DFT results

Compound & Space group & Method & Result \\
\hline
NbAuGa2 & P4/mmm & r²SCAN & EFG tensor eigenvalue V$_{zz}$ for Nb -0.64 ×10²¹ V/m²; η$_{Q}$(Nb) 0.00; magnitude of C$_{Q}$(Nb) 4.98 MHz; frequency of the uppermost Nb NQR line 0.830 MHz; EFG tensor eigenvalue V$_{zz}$ for Ga 9.24 ×10²¹ V/m²; η$_{Q}$(Ga) 0.17 \\
Ag (111) [Fm$\bar{3}$m] on top of AlNbO$_{4}$ (110) [C2/m] & - & r2SCAN+rVV10 & shortest distance across the interface 2.41 angstrom; dipole potential step across the interface 0.0329 eV \\